Calculated properties

Formula	Space group	Theory	Lowest optical phonon at the zone centre (negative if imaginary) [cm⁻¹]
ordered Cd$_{0.5}$Hg$_{0.5}$O	I$\bar{4}$2d	MACE-MPA-0 (machine-learned potential)	44.41